VAgTeO5 in P21/c, #14
functional: r²SCAN shifted to the HSE06 gap
n(589 nm) nearly ⊥ ab: 2.21
real part of the refractive index for E ∥ b at 589 nm: 2.21
589 nm refractive index along an indicatrix axis inclined at 7° to a: 2.35

V2O3(OH)2 in C2/m
functional: r²SCAN+U+rVV10 shifted to the HSE06 gap
index of refraction at 589 nm for light polarized 17° from the c-axis: 2.08
real part of the refractive index for E ∥ b at 589 nm: 2.39
589 nm refractive index along an indicatrix axis inclined at 15° to a: 2.63

InCs3Sb2 in Ibam, #72
functional: r²SCAN+rVV10 shifted to the HSE06 gap
RI at 589 nm (along a): 3.02
real part of the refractive index for E ∥ b at 589 nm: 2.87
refractive index for 589 nm light polarised parallel to the c-axis: 3.50

MoRbCl6 in Cm, #8
functional: r²SCAN+U+rVV10 shifted to the HSE06 gap
refractive index at 589 nm in a direction 38° from the b axis: 2.62
refractive index at 589 nm in a direction 54° from the b axis: 2.66
index of refraction at 589 nm for light polarized 23° from the c-axis: 3.22